Calculated properties

| Compound | Space group | Method | Result |
|---|---|---|---|
| Ag1 Nd1 Sn1 | P6₃mc | DFT-r2SCAN | principal EFG component V_zz at the Ag site 3.87 ×10²¹ V/m²; EFG asymmetry parameter η at the Ag site 0.00; principal EFG component V_zz at the Sn site 5.90 ×10²¹ V/m²; EFG asymmetry parameter η at the Sn site 0.00 |
| Au4 Ga1 Y5 | P4/mmm | DFT-r2SCAN | principal EFG component V_zz at the Ga site -1.79 ×10²¹ V/m²; EFG asymmetry parameter η at the Ga site 0.00; magnitude of e²qQ/h at the Ga site 7.38 MHz; highest-frequency Ga NQR line 3.69 MHz |
| N4 O2 Ti9 | P3̄c1 | DFT-r2SCAN | principal EFG component V_zz at the O site -1.21 ×10²¹ V/m²; EFG asymmetry parameter η at the O site 0.00; magnitude of e²qQ/h at the O site 0.747 MHz; highest-frequency O NQR line 0.224 MHz |
| C1 N2 O1 Zr4 | P2/m | DFT-r2SCAN | principal EFG component V_zz at the C site 0.34 ×10²¹ V/m²; EFG asymmetry parameter η at the C site 0.54; principal EFG component V_zz at the O site -0.68 ×10²¹ V/m²; EFG asymmetry parameter η at the O site 0.06; magnitude of e²qQ/h at the O site 0.421 MHz; highest-frequency O NQR line 0.126 MHz |
| C₁₂H₁₄CuN₄O₄ | P2₁ | r²SCAN+rVV10 | principal EFG component V_zz at the Cu site 4.26 ×10²¹ V/m²; EFG asymmetry parameter η at the Cu site 0.97; magnitude of e²qQ/h at the Cu site 22.7 MHz; highest-frequency Cu NQR line 13.0 MHz |
| Ir2 Si2 Zr1 | P4/nmm | DFT-r2SCAN | principal EFG component V_zz at the Zr site 4.77 ×10²¹ V/m²; EFG asymmetry parameter η at the Zr site 0.00; magnitude of e²qQ/h at the Zr site 20.3 MHz; highest-frequency Zr NQR line 6.09 MHz |
| La4YSb5 | I4/m | r²SCAN+rVV10 | principal EFG component V_zz at the La site 1.32 ×10²¹ V/m²; EFG asymmetry parameter η at the La site 0.04; magnitude of e²qQ/h at the La site 6.59 MHz; highest-frequency La NQR line 1.41 MHz; principal EFG component V_zz at the Y site 2.19 ×10²¹ V/m²; EFG asymmetry parameter η at the Y site 0.00 |
| C1 Co2 Ge2 La2 | C2/m | DFT-r2SCAN | principal EFG component V_zz at the La site -5.86 ×10²¹ V/m²; EFG asymmetry parameter η at the La site 0.98; magnitude of e²qQ/h at the La site 29.2 MHz; highest-frequency La NQR line 5.61 MHz; principal EFG component V_zz at the Co site 3.64 ×10²¹ V/m²; EFG asymmetry parameter η at the Co site 0.66 |
| Fe1 Mn2 O12 P3 | C2/c | r²SCAN+U | principal EFG component V_zz at the Mn site -6.23 ×10²¹ V/m²; EFG asymmetry parameter η at the Mn site 0.17; magnitude of e²qQ/h at the Mn site 49.7 MHz; highest-frequency Mn NQR line 14.8 MHz; principal EFG component V_zz at the Fe site -7.47 ×10²¹ V/m²; EFG asymmetry parameter η at the Fe site 0.93 |
| Fe1 Mo1 O6 Sr2 | C2/m | r²SCAN+U | principal EFG component V_zz at the Sr site -2.66 ×10²¹ V/m²; EFG asymmetry parameter η at the Sr site 0.53; magnitude of e²qQ/h at the Sr site 19.6 MHz; highest-frequency Sr NQR line 3.19 MHz; principal EFG component V_zz at the Fe site 1.56 ×10²¹ V/m²; EFG asymmetry parameter η at the Fe site 0.12 |
| As2 Ba1 Rb2 Tl1 | Pmc2₁ | r²SCAN+rVV10 | principal EFG component V_zz at the Ba site 10.7 ×10²¹ V/m²; EFG asymmetry parameter η at the Ba site 0.06; magnitude of e²qQ/h at the Ba site 61.0 MHz; highest-frequency Ba NQR line 30.5 MHz; principal EFG component V_zz at the Tl site 14.8 ×10²¹ V/m²; EFG asymmetry parameter η at the Tl site 0.40 |
| BaPd2Ge2 | I4/mmm | DFT-r2SCAN | principal EFG component V_zz at the Ba site -6.86 ×10²¹ V/m²; EFG asymmetry parameter η at the Ba site 0.00; magnitude of e²qQ/h at the Ba site 39.1 MHz; highest-frequency Ba NQR line 19.6 MHz; principal EFG component V_zz at the Pd site 3.74 ×10²¹ V/m²; EFG asymmetry parameter η at the Pd site 0.00 |
| Co6 Ge1 Sc12 | Im3̄ | DFT-r2SCAN | principal EFG component V_zz at the Sc site -2.33 ×10²¹ V/m²; EFG asymmetry parameter η at the Sc site 0.22; magnitude of e²qQ/h at the Sc site 12.4 MHz; highest-frequency Sc NQR line 2.65 MHz; principal EFG component V_zz at the Co site 6.13 ×10²¹ V/m²; EFG asymmetry parameter η at the Co site 0.63 |
| Cs1 Se3 Sn1 Tl1 | C2/m | r²SCAN+rVV10 | principal EFG component V_zz at the Sn site 10.5 ×10²¹ V/m²; EFG asymmetry parameter η at the Sn site 0.82 |
| Ba2 Pd4 Sb3 Sc1 | P4̄m2 | DFT-r2SCAN | principal EFG component V_zz at the Ba site 4.71 ×10²¹ V/m²; EFG asymmetry parameter η at the Ba site 0.03; magnitude of e²qQ/h at the Ba site 26.9 MHz; highest-frequency Ba NQR line 13.4 MHz; principal EFG component V_zz at the Sc site 3.56 ×10²¹ V/m²; EFG asymmetry parameter η at the Sc site 0.00 |
| C12H11Br2NO4 | P-1 | r²SCAN+rVV10 | principal EFG component V_zz at the N site -8.81 ×10²¹ V/m²; EFG asymmetry parameter η at the N site 0.21; magnitude of e²qQ/h at the N site 4.36 MHz; highest-frequency N NQR line 3.50 MHz |
| Ca2 La4 N2 Sb3 | I4/mmm | r²SCAN+rVV10 | principal EFG component V_zz at the Ca site -5.34 ×10²¹ V/m²; EFG asymmetry parameter η at the Ca site 0.00; magnitude of e²qQ/h at the Ca site 5.26 MHz; highest-frequency Ca NQR line 1.13 MHz; principal EFG component V_zz at the La site -24.8 ×10²¹ V/m²; EFG asymmetry parameter η at the La site 0.41 |
| As2 Bi3 Sc6 Te1 | C2/m | DFT-r2SCAN | principal EFG component V_zz at the As site -1.39 ×10²¹ V/m²; EFG asymmetry parameter η at the As site 0.56; magnitude of e²qQ/h at the As site 10.5 MHz; highest-frequency As NQR line 5.49 MHz; principal EFG component V_zz at the Te site 3.25 ×10²¹ V/m²; EFG asymmetry parameter η at the Te site 0.86 |
| Ca7 Ge1 N2 Sn2 | Cmmm | DFT-r2SCAN | principal EFG component V_zz at the N site 1.07 ×10²¹ V/m²; EFG asymmetry parameter η at the N site 0.54; magnitude of e²qQ/h at the N site 0.527 MHz; highest-frequency N NQR line 0.466 MHz |
| CaAu4Ga2Al | R-3m | DFT-r2SCAN | principal EFG component V_zz at the Ca site 0.18 ×10²¹ V/m²; EFG asymmetry parameter η at the Ca site 0.00; magnitude of e²qQ/h at the Ca site 0.176 MHz; highest-frequency Ca NQR line 0.038 MHz; principal EFG component V_zz at the Ga site 10.7 ×10²¹ V/m²; EFG asymmetry parameter η at the Ga site 0.00 |
| Ge1 Mn4 N2 Zn1 | P6̄m2 | DFT-r2SCAN | principal EFG component V_zz at the Zn site -5.87 ×10²¹ V/m²; EFG asymmetry parameter η at the Zn site 0.00; magnitude of e²qQ/h at the Zn site 17.3 MHz; highest-frequency Zn NQR line 5.19 MHz; principal EFG component V_zz at the Ge site -15.4 ×10²¹ V/m²; EFG asymmetry parameter η at the Ge site 0.39 |
| C₃H₅N | Pnma | r²SCAN+rVV10 | principal EFG component V_zz at the N site -7.70 ×10²¹ V/m²; EFG asymmetry parameter η at the N site 0.01; magnitude of e²qQ/h at the N site 3.81 MHz; highest-frequency N NQR line 2.87 MHz |
| ErRu2Si2 | I4/mmm | DFT-r2SCAN | principal EFG component V_zz at the Ru site 6.25 ×10²¹ V/m²; EFG asymmetry parameter η at the Ru site 0.00; magnitude of e²qQ/h at the Ru site 69.5 MHz; highest-frequency Ru NQR line 20.9 MHz; principal EFG component V_zz at the Si site 2.00 ×10²¹ V/m²; EFG asymmetry parameter η at the Si site 0.00 |
| H5 Mg2 Rh1 | P4/nmm | DFT-r2SCAN | principal EFG component V_zz at the Rh site -5.85 ×10²¹ V/m²; EFG asymmetry parameter η at the Rh site 0.00 |
| rhombohedral SbI₃ | - | r²SCAN+rVV10 | principal EFG component V_zz at the Sb site 0.36 ×10²¹ V/m²; EFG asymmetry parameter η at the Sb site 0.00; magnitude of e²qQ/h at the Sb site 4.68 MHz; highest-frequency Sb NQR line 1.40 MHz; principal EFG component V_zz at the I site -43.5 ×10²¹ V/m²; EFG asymmetry parameter η at the I site 0.23 |
| Cr4 Ru1 V5 | P4/mmm | DFT-r2SCAN | principal EFG component V_zz at the Ru site -1.83 ×10²¹ V/m²; EFG asymmetry parameter η at the Ru site 0.00; magnitude of e²qQ/h at the Ru site 20.4 MHz; highest-frequency Ru NQR line 6.11 MHz |
| C1 K1 O7 P1 Sn1 | P2₁ | DFT-r2SCAN | principal EFG component V_zz at the K site -2.49 ×10²¹ V/m²; EFG asymmetry parameter η at the K site 0.76; magnitude of e²qQ/h at the K site 3.63 MHz; highest-frequency K NQR line 1.98 MHz; principal EFG component V_zz at the Sn site -6.03 ×10²¹ V/m²; EFG asymmetry parameter η at the Sn site 0.40 |
| O12 Re1 Sc6 | R3̄ | DFT-r2SCAN | principal EFG component V_zz at the Sc site -5.61 ×10²¹ V/m²; EFG asymmetry parameter η at the Sc site 0.54; magnitude of e²qQ/h at the Sc site 29.9 MHz; highest-frequency Sc NQR line 6.21 MHz; principal EFG component V_zz at the Re site -22.6 ×10²¹ V/m²; EFG asymmetry parameter η at the Re site 0.00 |
| As3 Bi2 K3 O12 | C2/c | DFT-r2SCAN | principal EFG component V_zz at the Bi site -18.5 ×10²¹ V/m²; EFG asymmetry parameter η at the Bi site 0.24; magnitude of e²qQ/h at the Bi site 188 MHz; highest-frequency Bi NQR line 31.2 MHz |
| Ag1 Au1 La1 Y1 | Amm2 | DFT-r2SCAN | principal EFG component V_zz at the La site 6.50 ×10²¹ V/m²; magnitude of e²qQ/h at the La site 32.4 MHz; highest-frequency La NQR line 6.93 MHz; principal EFG component V_zz at the Y site 2.47 ×10²¹ V/m²; EFG asymmetry parameter η at the Y site 0.68 |
| SrCr2SnO6 | R3 | r²SCAN+U | principal EFG component V_zz at the Sr site 9.87 ×10²¹ V/m²; EFG asymmetry parameter η at the Sr site 0.00; magnitude of e²qQ/h at the Sr site 72.8 MHz; highest-frequency Sr NQR line 12.1 MHz; principal EFG component V_zz at the Sn site 5.49 ×10²¹ V/m²; EFG asymmetry parameter η at the Sn site 0.00 |
| As4 Rb2 Zn5 | Cmcm | DFT-r2SCAN | principal EFG component V_zz at the Rb site 4.37 ×10²¹ V/m²; EFG asymmetry parameter η at the Rb site 0.34; magnitude of e²qQ/h at the Rb site 14.1 MHz; highest-frequency Rb NQR line 7.19 MHz |